Task: estimate the hybrid DFT (HSE06) result for Tc8Mn3Cu3Ca2O24 in #200 (remark: the magnetic order is undecided).
Answer: largest atom-resolved magnetic moment 4.12 μB, magnetization 0.16 T and FM stabilisation energy against the most favourable competing order -96 meV per magnetic atom

Q: What does DFT (r2SCAN) give for YNiHfN3 in C2/m (no spin)?
A: The formation enthalpy is -1.35 eV per atom.

Task: estimate the evGW@r²SCAN result for C14H8Se2 in P21/c.
Answer: calculated VBM–CBM gap 4.59 eV

Task: estimate the r²SCAN+rVV10 result for hexagonal Co (0001) grown on W (110) (Im-3m), coincidence cell 2.
Answer: work of separation 5.47 J/m², shortest nearest-neighbor distance across the interface 2.54 Å and interfacial contact potential 0.0602 eV

Task: estimate the r²SCAN with spin–orbit coupling result for lanthanum iron boride (LaFe2B2) in #139.
Answer: Fe orbital magnetic moment (spin quantization axis along c) 0.028 μB and μ_orb of Fe (spins ∥ a) 0.049 μB

Task: estimate the DFT (r2SCAN) result for Zr9Cr4Fe in P63/mmc.
Answer: largest atom-resolved magnetic moment 3.11 μB, magnetization 0.19 T, abs(P(EF)) 19 % and FM stabilisation energy against the most favourable competing order -268 meV per magnetic atom

Q: What does hybrid DFT (HSE06) give for electrons in huntite-type HoAl3B4O12?
A: The highest power factor normalised by the relaxation time at 300 K is 13 ×10¹⁰ W/(m K² s), the highest power factor normalised by the relaxation time at 600 K is 20 ×10¹⁰ W/(m K² s) and the highest power factor normalised by the relaxation time at 900 K is 20 ×10¹⁰ W/(m K² s).

Q: What does DFT (r2SCAN) give for Sr5LaV2O7N3 in P21?
A: The formation enthalpy is -2.51 eV per atom.

Task: estimate the r²SCAN+rVV10 with HSE06 band edges result for Te on Al's site in InAlTe3 in Cc (in the growth that favours it most) (remark: further charges may be stable).
Answer: E_form (EF at midgap) 1.17 eV

Q: What does OFR2 give for titanium copper germanide (TiCu2Ge) in #123?
A: The volume is 13.4 Å³/atom.

Task: estimate the MACE-MPA-0 (machine-learned potential) result for the Sr-Pd-Al compound SrPd2Al in #59.
Answer: volume 22.8 Å³/atom

Q: What does r²SCAN+U give for CoRh3O6 in R-3m?
A: The ρ_calc is 6.91 g/cc, the formation energy ΔEcp relative to the most competing phases is 223 meV atom⁻¹ and the Fermi-level density of states is 0.22 per eV per atom.